Calculated properties

RuSiSe (#31) | HSE06 with spin-orbit coupling where it matters, at 300 K | n-type DOS effective mass md* at the HSE06 level 0.92 m_e